Simulation summary

r2SCAN run on Li₂IrSi₃ (P6₃/mmc, No. 194) finished: volume of the conventional unit cell = 169.3 Å³, number of atoms in the cell = 12
optB88-vdW run on CuInSe₂ (C2, No. 5) finished: volume of the conventional unit cell = 195.6 Å³, number of formula units Z = 2, volume per atom = 24.45 Å³
r²SCAN+U run on Ni₆MnO₇ (R3̄, No. 148) finished: volume of the conventional unit cell (hexagonal axes, Z = 3) = 394.0 Å³
r²SCAN+rVV10 run on SrNb₂O₆ (Pm3̄, No. 200) finished: volume of the conventional unit cell (Z = 4) = 491.4 Å³, volume per atom = 13.65 Å³
r²SCAN+rVV10 run on C₈H₁₂CdCl₂N₆O₆ (P1̄, No. 2) finished: volume of the conventional unit cell (Z = 2) = 730.1 Å³
r2SCAN run on Sr5Au2O8 (I4/mmm) finished: volume of the conventional unit cell (Z = 2) = 451.5 Å³, volume per atom = 15.05 Å³
HSE06 run on Ba₃AsP₂ (P6̄2m, No. 189) finished: volume of the conventional unit cell (Z = 2) = 412.0 Å³
PBEsol run on RhNi₂Al₃ (P3̄m1, No. 164) finished: volume of the conventional unit cell (6 atoms) = 73.83 Å³
r²SCAN+rVV10 run on Ba2Bi3SbO12 (P-31m) finished: volume of the conventional unit cell = 606.6 Å³, number of formula units Z = 2
optB86b-vdW run on Co₃Al₂Si₃O₁₂ (Ia3̄d, No. 230) finished: volume of the conventional unit cell (160 atoms) = 1512 Å³
PBEsol run on SrTiO₃ (Imma, No. 74) finished: volume of the conventional unit cell (20 atoms) = 235.2 Å³, volume per atom = 11.76 Å³
PBEsol run on Pb₆S₂SeTe₃ (C2/m, No. 12) finished: volume of the conventional unit cell = 716.2 Å³, number of formula units Z = 2
r2SCAN run on IrTe₂ (P1̄, No. 2) finished: volume of the conventional unit cell (Z = 3) = 228.6 Å³
LDA run on CSi₅ (P3m1, No. 156) finished: volume of the conventional unit cell = 97.03 Å³, number of formula units Z = 1
SevenNet-0 (machine-learned potential) run on Na₂CaSiO₄ (I4̄2m, No. 121) finished: volume of the conventional unit cell (Z = 2) = 208.4 Å³
BEEF-vdW run on LaPd₂Au (R3̄m, No. 166) finished: volume of the conventional unit cell (hexagonal axes) = 262.7 Å³, number of atoms in the cell = 12
MACE-MPA-0 (machine-learned potential) run on Co₅NiS₈ (F4̄3m, No. 216) finished: volume of the conventional unit cell (Z = 4) = 809.5 Å³
r2SCAN run on MnRhPt₂ (Cmmm, No. 65) finished: volume of the conventional unit cell = 116.6 Å³, number of atoms in the cell = 8, volume per atom = 14.57 Å³
r2SCAN run on BaZn₄Sn₃ (P4/mmm, No. 123) finished: volume of the conventional unit cell = 192.6 Å³, number of formula units Z = 1
HSE06 run on V₃SiO (Cmcm, No. 63) finished: volume of the conventional unit cell = 222.0 Å³, number of atoms in the cell = 20, volume per atom = 11.10 Å³
PBE+D3(BJ) run on trigonal Se (P3221) finished: volume of the conventional unit cell = 73.32 Å³, number of atoms in the cell = 3
revPBE run on rhombohedral Bi (R-3m) finished: volume of the conventional unit cell (hexagonal axes) = 229.0 Å³, number of atoms in the cell = 6, volume per atom = 38.17 Å³
PET-OMAD-S (machine-learned potential) run on TaWN₂ (P3m1, No. 156) finished: volume of the conventional unit cell = 48.78 Å³, number of formula units Z = 1
PET-MAD-S 1.6 (machine-learned potential) run on ThCu₂Ge₂ (P4/nmm, No. 129) finished: volume of the conventional unit cell = 174.8 Å³, number of formula units Z = 2
r²SCAN+rVV10 run on InGaSb₂ (P3m1, No. 156) finished: volume of the conventional unit cell = 126.7 Å³, number of formula units Z = 1
LAK run on ScRhCuSi (F4̄3m, No. 216) finished: volume of the conventional unit cell = 235.3 Å³, number of formula units Z = 4
AM05 run on NiGe (P6₃/mmc, No. 194) finished: volume of the conventional unit cell = 54.18 Å³, number of formula units Z = 2
LDA run on Mg₄Te₇O (R3, No. 146) finished: volume of the conventional unit cell (hexagonal axes) = 912.7 Å³, number of atoms in the cell = 36
rVV10 run on Zr₃S₄Te₂ (P3m1, No. 156) finished: volume of the conventional unit cell (Z = 1) = 232.0 Å³
LDA run on Cs₃RbAu₂P₂ (Pm, No. 6) finished: volume of the conventional unit cell (8 atoms) = 248.2 Å³
r2SCAN run on Zr₅Al₆ (Cmmm, No. 65) finished: volume of the conventional unit cell = 422.0 Å³, number of formula units Z = 2
MACE-MPA-0 (machine-learned potential) run on LaAgAu₃In (R3m, No. 160) finished: volume of the conventional unit cell (hexagonal axes, 18 atoms) = 389.3 Å³